CaYAgTe2Se (Cmcm) by r²SCAN+rVV10 -> K/G 2.06, speed of sound (longitudinal) 3.73 km/s, v_t 2.03 km/s, mean sound velocity v_m 2.26 km/s, Debye characteristic temperature 224 K, glass limit of κ_lat 0.48 W m-1 K-1